Computed values

calcium platinum titanium oxide (Ca₂PtTiO₆) (space group P2₁/c, monoclinic) was studied in r²SCAN (remark: without LO-TO splitting), where its top zone-centre optical mode equals 779 cm^-1.